Simulation summary

With DFT (r2SCAN), we obtain for neutral interstitial B in tetragonal Fe3O12RuSr4 (space group P4/mmm) (calculated in a cell of 40 atoms) a greatest distance moved by any host atom of 0.472 Å. Calculations on a neutral Cu interstitial in TaSn3S8 (space group P2/m) (24-atom cell) with r²SCAN+D3(BJ) yield a greatest distance moved by any host atom of 0.371 Å. Calculations on a neutral As interstitial in Sr5Si2As (space group I4/mcm) (32-atom cell) with DFT (r2SCAN) yield a greatest distance moved by any host atom of 0.344 Å.